First-principles data

Compound & Symmetry & Case & Functional & Remark & Result \\
\hline
Ba₂NiWO₆ (barium nickel tungstate) & Fm3̄m & (100) surface, terminated by half a plane of Ba over O & r²SCAN+U & - & surface formation energy 1.2 J/m² \\
BiRhS (210) & P2₁3 & terminated by Rh over Bi₂S₂ & DFT (r2SCAN) & - & mean of the two principal surface stresses (tension positive) 0.4 N/m \\
MnCrVSe₄ & Cm & - & DFT (r2SCAN) & - & average QTAIM atomic volume of Mn 11.6 Å3; average QTAIM atomic volume of Cr 11.2 Å3; average QTAIM atomic volume of V 11.1 Å3; average QTAIM atomic volume of Se 27.0 Å3 \\
RhTeCl & C2/m & - & r²SCAN+rVV10 & - & √⟨u²⟩ per Cartesian component for Rh at 298 K 0.089 angstrom; √⟨u²⟩ per Cartesian component for Te at 298 K 0.091 angstrom; √⟨u²⟩ per Cartesian component for Cl at 298 K 0.106 angstrom \\
YCuSe₂ & C2/m & Se-site Br (Br_Se), 4i Wyckoff site with reduced coordinates (0.38, 0, 0.71) & hybrid DFT (HSE06) & - & (+/0) thermodynamic transition level above the valence band edge 1.91 eV; (+/0) thermodynamic transition level below the conduction band edge 0.06 eV \\
RaCoTeO₆ & C2 & - & r²SCAN+U & - & effective mass of conduction electrons along a direction inclined 4° to the reciprocal lattice vector a* 6.6 m₀; conduction-band effective mass at 4° from the c axis 38 m₀; b-axis electron effective mass 42 m₀ \\
Pd(001)/Ga₂O₃(011̄2) (corundum type) & - & - & r²SCAN+rVV10 & this method failed a lab check: a work of adhesion's change between two substrates & work of separation 1.72 J/m²; adhesion work (no more than twice the surface energy of the metal) 1.72 J/m²; contact angle θ 100 degrees \\
K₃Al₄(PO₄)₂F₉ & P2₁/m & - & DFT (r2SCAN) & - & calculated minimum direct band gap 6.42 eV \\